Simulation summary

monoclinic Bi6SnCa2 [C2/m]
functional: r²SCAN+rVV10
elastic constant C11: 53.2 GPa
elastic constant C12: 22.4 GPa
elastic constant C13: 21.4 GPa
elastic constant C22: 62.5 GPa
elastic constant C23: 40.0 GPa
elastic constant C33: 60.2 GPa